{"formula": "SrGaTaO5", "sg": "C2/c, No. 15", "xc": "vdW-DF-cx", "volume of the unit cell (Z = 4) [Å³]": 437.2}
{"formula": "Bi2CoPdO5", "sg": "P2/m, No. 10", "xc": "r²SCAN+U", "unit cell volume (Z = 2) [Å³]": 253.6}
{"formula": "GaBNSb", "sg": "P-6m2, No. 187", "xc": "r²SCAN+D3(BJ)", "cell volume (4 atoms) [Å³]": 75.85}
{"formula": "HfZrV2Sn2", "sg": "Cmcm, No. 63", "xc": "SevenNet-0 (machine-learned potential)", "remark": "doubtful: it relaxed to a cell whose proportions differ from the given one's by over 8%", "volume of the conventional unit cell [Å³]": 491.4, "number of formula units Z": 4, "volume per atom [Å³]": 20.48}